Simulation summary

r²SCAN predicts that EuCuScSeS2 (Cmcm, no. 63) has a main component Vzz of the EFG tensor at Se of -4.97 ×10²¹ V/m², an electric field gradient asymmetry η at the selenium nucleus of 0.16, a main component Vzz of the EFG tensor at S of 3.23 ×10²¹ V/m², an electric field gradient asymmetry η at the sulfur nucleus of 0.43, a S NQCC (absolute value) of 5.42 MHz and a S NQR frequency ν_NQR (highest line) of 2.79 MHz.
r²SCAN gives the (001) surface of Ca2MgAl2Si3O12 (P-1, no. 2) (O-terminated, with O and O beneath) an offset of occupied surface levels above the VB edge of 0.55 eV, an offset of the empty surface band minimum below the bulk CBM of 0.40 eV and an isotropic part of the surface stress tensor (positive for tension) of 3.6 N/m.
r²SCAN predicts that Ta5Co (Cmmm, no. 65) has an intraband plasma frequency of 5.49 eV, a vF,rms of 4.60 ×10⁵ m/s, a λ × ρ0 of 8.29 ×10⁻¹⁶ Ω m², a minimum plasma energy ħω_p of 4.83 eV, a maximum plasma frequency of 6.44 eV and a ρλ along the most favorable axis of 6.09 ×10⁻¹⁶ Ω m².
SevenNet-0 (machine-learned potential) predicts that MoWCr10 (Pmmm) (1 + 1 superlattice) has a ΔHf of -0.04 eV per atom.
r2SCAN+rVV10 gives tetragonal YSi2(103)/Ir(100) a W_sep of 5.54 J/m², a shortest distance across the interface of 2.34 Å and a junction contact potential of -1.42 eV.
HSE06 gives the (101) surface of Aurivillius-phase BaBi2Ta2O9 (I4/mmm, no. 139) (terminated by half a layer of O, with TaO, O and O beneath, from the bulk band edges) a surface ionization potential of 6.92 eV.
HSE06+SOC gives hole-type charge carriers in NaLaMgWO6 (C2/m, no. 12) a thermoelectric power (TEP) at 600 K with doping of 1e+18 per cubic centimetre of 805 μV K⁻¹, a thermoelectric power (TEP) at 600 K with doping of 1e+19 per cubic centimetre of 607 μV K⁻¹, a thermoelectric power (TEP) at 600 K with doping of 1e+20 per cubic centimetre of 408 μV K⁻¹ and a thermoelectric power (TEP) at 600 K with doping of 1e+21 per cubic centimetre of 213 μV K⁻¹.
r²SCAN predicts that Zr11Sb18 (I-42d, no. 122) has a reflectivity at 450 nm of 50 %, a reflectivity at 550 nm of 49 %, a reflectivity at 633 nm of 47 % and a reflectivity at 650 nm of 47 %.
r²SCAN predicts that NbMo2Ge6 (C222, no. 21) has a bulk modulus B of 168 GPa.
PET-MAD-S 1.6+D3(BJ) (machine-learned potential) gives Nb3VO10 (Pm, no. 6) a volume per atom of 13.5 Å3/atom.
r2SCAN with HSE06 band edges gives the V_O defect in ordered Hf0.25Zr0.75O2 (P1, no. 1) (site 1a at 0.34 0.36 0.4) (remark: further charges may be stable) a number of unpaired electrons in the +2 charge state of 0.00, a number of unpaired electrons in the +1 charge state of 1, a number of unpaired electrons in the 0 charge state of 0.00, a number of unpaired electrons in the -1 charge state of 1 and a number of unpaired electrons in the -2 charge state of 0.00.
r2SCAN+rVV10 gives Cs2PbSn2S4 (C2/m, no. 12) an energy above the convex hull of 38 meV atom⁻¹, a cohesive energy Ec of 3.54 eV per atom, a calculated density of 4.97 g/cm3 and a ΔEf with SOC of -0.858 eV per atom.
r²SCAN predicts that Fe2AlSi (P4/mmm, no. 123) has a L* value of 75, a b* value of 7 and a chroma in the CIE L*a*b* colour space of 7.
r²SCAN predicts that the (100) surface of Fe4Ir (I4/m, no. 87) (Fe-terminated, with Fe and Ir beneath) has an isotropic part of the surface stress tensor (positive for tension) of 2.8 N/m.
r²SCAN gives CaPtSb (P-6m2) a Pt 5d orbital occupancy per atom of 9.3, a centre of gravity of the occupied Pt 5d states with respect to the Fermi energy of -3.09 eV, a Sb 5s orbital occupancy per atom of 1.7, a centre of gravity of the occupied Sb 5s states with respect to the Fermi energy of -9.86 eV, a Sb 5p orbital occupancy per atom of 4.0 and a centre of gravity of the occupied Sb 5p states with respect to the Fermi energy of -3.14 eV.
r²SCAN predicts that TiTaNbPd (F-43m, no. 216) has a ΔHf of -0.18 eV per atom.